crystal, space group, system, theory, remark, result
Ni3Be2Si2, No. 160, "(11-20) facet, nonmagnetic calculation", r2SCAN meta-GGA, -, surface energy σ 1.83 J/m²
Nd2Cu2O5, No. 55, -, r2SCAN meta-GGA, -, Néel temperature excluding 4f moments 237 K; mean-field ordering temperature excluding 4f moments 402 K; paramagnetic Curie temperature θp with 4f moments omitted -228 K; width of the magnon spectrum 368 meV; largest spin-wave velocity 130 km s⁻¹; min. magnon speed 42 km s⁻¹
Co13Ni2, No. 2, -, r2SCAN meta-GGA, -, computed band gap 0.00 eV
Ca3Mg5, Cmmm, -, r2SCAN meta-GGA, -, formation energy -0.03 eV atom⁻¹
LaMg3Zn3, No. 176, -, r2SCAN meta-GGA, -, principal EFG component Vzz at the La site -7.32 ×10²¹ V/m²; EFG asymmetry (La) 0.00; modulus of the lanthanum nuclear quadrupole coupling e²Qq/h 36.5 MHz; highest NQR transition frequency for La 7.81 MHz; principal EFG component Vzz at the Mg site -0.58 ×10²¹ V/m²; EFG asymmetry (Mg) 0.56
C11H14O3, No. 1, -, r2SCAN+rVV10, -, energy above the convex hull 183 meV per atom; cohesion energy 4.75 eV atom⁻¹; D_calc 1.42 g/cm3
NiMnAsO6, No. 163, -, HSE06 hybrid DFT, -, computed energy gap for one spin direction 4.00 eV
C7H12N12O4S, No. 2, -, r2SCAN+rVV10 shifted to the HSE06 gap, -, threshold energy for direct absorption of 1 per micrometer 3.64 eV; computed excess of the optical onset over the energy gap 0.08 eV; threshold energy for direct absorption of 10 per micrometer 3.71 eV; coefficient of direct absorption for 589 nm light 0.00 per μm; maximum theoretical PV efficiency for a 0.5-micrometer-thick absorber (direct absorption only) 0.8 %
CoRh8, No. 139, -, r2SCAN meta-GGA, -, volume 13.5 A^3/atom
RuRh7, No. 225, -, revTPSS, -, formation energy 0.02 eV atom⁻¹
CsLiH4N2, No. 6, -, HSE06 hybrid DFT, -, computed direct band gap 3.672 eV
CdGaAsS, No. 160, -, r2SCAN meta-GGA, signs depend on the cell's orientation, ionic contribution to the Pockels coefficient r33 -0.40 pm/V; ionic contribution to the Pockels coefficient r22 0.92 pm/V; ionic contribution to the Pockels coefficient r51 0.07 pm/V; ionic contribution to the Pockels coefficient r13 0.11 pm/V
Nb2Ru3Sn2, No. 160, -, r2SCAN meta-GGA, without LO-TO splitting, highest Γ-point phonon frequency 236 cm-1
Be2Si2As3P, No. 5, -, r2SCAN meta-GGA, -, bulk elastic modulus 88 GPa
SrThBr6, No. 51, valence-band holes, HSE06 + SOC, -, absolute Seebeck coefficient S(T = 300 K) at doping level N = 1e+18 cm⁻³ 540 μV/K; absolute Seebeck coefficient S(T = 300 K) at doping level N = 1e+19 cm⁻³ 345 μV/K; absolute Seebeck coefficient S(T = 300 K) at doping level N = 1e+20 cm⁻³ 170 μV/K; absolute Seebeck coefficient S(T = 300 K) at doping level N = 1e+21 cm⁻³ 56 μV/K
CaMgAuAl, No. 12, -, r2SCAN meta-GGA, -, real permittivity ε′ at 633 nm -5.5; ε″(633 nm) 16
Ba5Al6, No. 187, -, r2SCAN meta-GGA, -, second-order elastic constant C11 54.6 GPa; second-order elastic constant C12 12.8 GPa; second-order elastic constant C13 16.9 GPa; second-order elastic constant C33 55.1 GPa; second-order elastic constant C44 14.7 GPa
Ca3GaN3, R3m, -, r2SCAN shifted to the HSE06 gap, -, computed excess of the optical onset over the energy gap 0.32 eV; threshold energy for direct absorption of 10 per micrometer 3.69 eV; coefficient of direct absorption for 589 nm light 0.00 per μm; maximum theoretical PV efficiency for a 0.5-micrometer-thick absorber (direct absorption only) 8.1 %
ordered MgSe0.75S0.25, No. 221, -, r2SCAN meta-GGA, -, vibrational free energy at 50 K 33 meV per atom; vibrational free energy at 100 K 30 meV per atom; vibrational free energy at 200 K 13 meV per atom; vibrational free energy at 298 K -15 meV per atom; vibrational free energy at 600 K -142 meV per atom; vibrational free energy at 1000 K -370 meV per atom
Zr3Pd2Al7, No. 166, -, r2SCAN meta-GGA, -, modulus of elasticity in shear 89.2 GPa; Young's modulus of elasticity 219 GPa; Poisson's ratio σ 0.23; D_calc 5.53 g/cm3; bulk modulus (K) 133 GPa; universal anisotropy index A^U 0.03
amorphous Hf44Zr38Y18 oxide, -, -, r2SCAN+rVV10, a learned potential made the glass, material density 7.226 g/cm3; Young's modulus of elasticity 145 GPa; average coordination number of the cations 6.55; mean bond length 2.160 Å; formation energy E_f -3.74 eV atom⁻¹
Sr3MgGe2O8, No. 15, -, r2SCAN meta-GGA, -, root-mean-square displacement of Sr along one axis at 298 K 0.104 Å; root-mean-square displacement of Mg along one axis at 298 K 0.079 Å; root-mean-square displacement of Ge along one axis at 298 K 0.068 Å; root-mean-square displacement of O along one axis at 298 K 0.109 Å
UCu2Si2, No. 139, -, r2SCAN meta-GGA, -, 400–700 nm absorption cross section per volume of a sphere in water in the small-particle limit 13 μm²/μm³; 700–1350 nm absorption cross section per volume of a sphere in water in the small-particle limit 5.3 μm²/μm³
Ag3In(PO4)2, No. 12, -, r2SCAN meta-GGA, -, occupation n_4d per Ag atom 9.9; centre of gravity of the occupied Ag 4d states with respect to the top of the valence band -1.76 eV; occupation n_5s per In atom 0.5; centre of gravity of the occupied In 5s states with respect to the top of the valence band -7.49 eV; occupation n_5p per In atom 0.8; centre of gravity of the occupied In 5p states with respect to the top of the valence band -5.88 eV
Li2CaMgAl2N4, No. 2, -, r2SCAN meta-GGA, -, D_calc 2.80 g/cm3; energy relative to the most stable decomposition products 62 meV per atom; cohesion energy 4.45 eV atom⁻¹
Cu2ZnSiTe2S2, No. 5, "Cu vacancy (V_Cu), in the growth environment that most promotes this defect", r2SCAN with HSE06 band edges, -, defect formation energy with EF halfway between the VBM and CBM -0.04 eV
Pd8Zn3P2, No. 65, -, HSE06 hybrid DFT, -, computed band gap 0.00 eV
Y2AgCuO4, P-6m2, -, r2SCAN meta-GGA, -, B/G 3.69; longitudinal sound velocity vL 5.53 km s⁻¹; transverse wave speed cT 2.47 km s⁻¹; average acoustic velocity 2.78 km s⁻¹; θ_Debye 330 K; theoretical minimum κL 0.92 W m-1 K-1
boron carbide, No. 8, "B vacancy (V_B), 2a site at (0.69, 0, 0.81)", HSE06 hybrid DFT, further charges may be stable, emission linewidth at 300 K for electron capture by the 0 charge state 0.51 eV
BiMnSe2, No. 166, -, r2SCAN+rVV10, -, local magnetic moment on Bi 0.04 μ_B; local magnetic moment on Mn 3.85 μ_B; local magnetic moment on Se -0.08 μ_B
VRh, No. 65, "+4.5% biaxial strain parallel to (100), zero out-of-plane strain", DFT (PBEsol), -, min. optical phonon freq. at Γ (imag. as negative) 119.5 cm-1
PdPtB, No. 10, "(001) biaxial strain, ε = +1.5%", r2SCAN meta-GGA, -, D(E) averaged from about 0.2 eV below to about 0.2 eV above EF 0.264 states/eV per atom; strain energy Es 3.258 meV per atom; average in-plane stress (tensile positive) 2.443 GPa